* CaPtCu<sub>4</sub> (Cmmm): DFT-r2SCAN unit-cell volume (12 atoms) 182.9 Å³
* Hg2PdCl7 (P-1): r2SCAN+rVV10 conventional cell volume (20 atoms) 499.6 Å³
* GaTaO4 (F-43m): DFT-r2SCAN volume of the conventional unit cell (Z = 4) 598.9 Å³
* LiGaO<sub>2</sub> (P4<sub>1</sub>2<sub>1</sub>2): DFT-r2SCAN volume of the conventional unit cell (Z = 4) 178.2 Å³